Computed values

Experiment gives BaF2 (Fm-3m) a thermal conductivity of 11.7 W/(m K) (cubic, 286 K). We ran Boltzmann equation in the hybrid HSE06 on cubic barium difluoride (Fm3̄m, cubic) (temperature: 300) and found that its HSE06-BTE ⟨κl⟩ at 300 K is 5.27 W m-1 K-1, its smallest principal value of the HSE06 BTE lattice thermal conductivity tensor at 300 K is 5.27 W m-1 K-1, its HSE06 Boltzmann-transport lattice thermal conductivity anisotropy (highest/lowest direction) at 300 K is 1.00, its average phonon linewidth-to-frequency ratio at 300 K from the Boltzmann transport equation with HSE06 is 4.30 % and its relative coherence contribution to the lattice thermal conductivity at 300 K (BTE, HSE06) is 2.95 %.